Calculated properties

## HfZr2Se6 (P-31m)
r2SCAN+rVV10 shifted to the HSE06 gap results
refractive index in the long-wavelength limit: 3.18
electronic part of the relative permittivity (ε_el): 10.1
589 nm refractive index: 4.57
birefringence Δn at long wavelengths: 0.512
Δn(589 nm): 0.968
direct absorption onset at α = 1 μm⁻¹: 1.92 eV

## triclinic YZr3F15 (P-1)
r2SCAN shifted to the HSE06 gap results
refractive index in the long-wavelength limit: 1.55
electronic part of the relative permittivity (ε_el): 2.40
589 nm refractive index: 1.56
birefringence Δn at long wavelengths: 0.017
Δn(589 nm): 0.017
Abbe number: 78

## monoclinic Na3MoF6 (P2_1/c)
r2SCAN+U shifted to the HSE06 gap results
refractive index in the long-wavelength limit: 1.47
electronic part of the relative permittivity (ε_el): 2.15
589 nm refractive index: 1.48
birefringence Δn at long wavelengths: 0.006
Δn(589 nm): 0.007
Abbe number: 65

## tetragonal K2CoSnO4 (I-4)
r2SCAN+U shifted to the HSE06 gap results
refractive index in the long-wavelength limit: 1.79
electronic part of the relative permittivity (ε_el): 3.20
589 nm refractive index: 1.84
birefringence Δn at long wavelengths: 0.035
Δn(589 nm): 0.026
direct absorption onset at α = 1 μm⁻¹: 2.96 eV

## tetragonal AmTe2O5Br (I4/mmm)
r2SCAN+rVV10 shifted to the HSE06 gap results
refractive index in the long-wavelength limit: 2.22
electronic part of the relative permittivity (ε_el): 4.94
589 nm refractive index: 2.28
birefringence Δn at long wavelengths: 0.145
Δn(589 nm): 0.157
Abbe number: 30

## orthorhombic ZnSnN2 (Pna2_1)
r2SCAN shifted to the HSE06 gap results
refractive index in the long-wavelength limit: 2.53
electronic part of the relative permittivity (ε_el): 6.41
589 nm refractive index: 2.61
birefringence Δn at long wavelengths: 0.033
Δn(589 nm): 0.082
direct absorption onset at α = 1 μm⁻¹: 1.38 eV

## monoclinic Mn2VCl6 (C2/m)
r2SCAN+U+rVV10 shifted to the HSE06 gap results
refractive index in the long-wavelength limit: 1.84
electronic part of the relative permittivity (ε_el): 3.39
589 nm refractive index: 1.88
birefringence Δn at long wavelengths: 0.064
Δn(589 nm): 0.074
Abbe number: 36

## tetragonal RbAuTe2 (P4/mbm)
r2SCAN+rVV10 shifted to the HSE06 gap results
refractive index in the long-wavelength limit: 3.00
electronic part of the relative permittivity (ε_el): 9.03
589 nm refractive index: 4.68
birefringence Δn at long wavelengths: 1.025
Δn(589 nm): 3.407
direct absorption onset at α = 1 μm⁻¹: 1.79 eV

## tetragonal Rb2PtH4 (P4_2/mnm)
r2SCAN shifted to the HSE06 gap results
refractive index in the long-wavelength limit: 1.73
electronic part of the relative permittivity (ε_el): 3.00
589 nm refractive index: 1.78
birefringence Δn at long wavelengths: 0.011
Δn(589 nm): 0.003
Abbe number: 20

## orthorhombic TlMo2O2Cl7 (Pmmn)
r2SCAN+U+rVV10 shifted to the HSE06 gap results
refractive index in the long-wavelength limit: 2.09
electronic part of the relative permittivity (ε_el): 4.37
589 nm refractive index: 2.20
birefringence Δn at long wavelengths: 0.096
Δn(589 nm): 0.120
direct absorption onset at α = 1 μm⁻¹: 2.81 eV

## triclinic C12H9Cl2N3O4 (P-1)
r2SCAN+rVV10 shifted to the HSE06 gap results
refractive index in the long-wavelength limit: 1.81
electronic part of the relative permittivity (ε_el): 3.26
589 nm refractive index: 1.86
birefringence Δn at long wavelengths: 0.467
Δn(589 nm): 0.526
Abbe number: 20

## CsNpTaO6 (Imma)
r2SCAN shifted to the HSE06 gap results
refractive index in the long-wavelength limit: 2.06
electronic part of the relative permittivity (ε_el): 4.25
589 nm refractive index: 2.13
birefringence Δn at long wavelengths: 0.017
Δn(589 nm): 0.021
Abbe number: 20